BaGdO3 (R-3c, rhombohedral); r2SCAN; interband ε2 (0.5 eV): 19; interband ε2 (0.75 eV): 15; interband ε2 (1 eV): 6.7; interband ε2 (1.25 eV): 4.1; interband ε2 (1.5 eV): 2.5; interband ε2 (2 eV): 1.3
La5Ru2In (I4/mcm, tetragonal); r2SCAN; interband ε2 (3 eV): 14; interband ε2 (5 eV): 5.3
Pd8Pt2Ge (C2/m, monoclinic); r2SCAN; interband ε2 (3 eV): 11; interband ε2 (5 eV): 5.1
Sr2CaAl9 (R-3m, rhombohedral); r2SCAN; interband ε2 (3 eV): 15; interband ε2 (5 eV): 3.2
NiRuZnAl (Pmmm, orthorhombic); r2SCAN; interband ε2 (3 eV): 12; interband ε2 (5 eV): 5.5
LaAgSi2 (Cmcm); r2SCAN; interband ε2 (0.5 eV): 46; interband ε2 (0.75 eV): 40; interband ε2 (1 eV): 31; interband ε2 (1.25 eV): 21; interband ε2 (1.5 eV): 22; interband ε2 (2 eV): 17
Ti2IrTe6 (C2/m, monoclinic); r²SCAN+rVV10; interband ε2 (3 eV): 13; interband ε2 (5 eV): 6.2
LaPd4Sb (Cmmm, orthorhombic); r2SCAN; interband ε2 (3 eV): 10; interband ε2 (5 eV): 6.2
Zr3Ag2Zn (P4/mmm, tetragonal); r2SCAN; interband ε2 (3 eV): 11; interband ε2 (5 eV): 5.5
Ti5MnFe4 (P4/mmm, tetragonal); r2SCAN; interband ε2 (0.5 eV): 24; interband ε2 (0.75 eV): 13; interband ε2 (1 eV): 19; interband ε2 (1.25 eV): 23; interband ε2 (1.5 eV): 24; interband ε2 (2 eV): 35
Y2TiPt3Si4 (P-4m2, tetragonal); r2SCAN; interband ε2 (0.5 eV): 36; interband ε2 (0.75 eV): 33; interband ε2 (1 eV): 29; interband ε2 (1.25 eV): 29; interband ε2 (1.5 eV): 24; interband ε2 (2 eV): 18
MgRuB2 (Pnma, orthorhombic); r2SCAN; interband ε2 (3 eV): 11; interband ε2 (5 eV): 8.4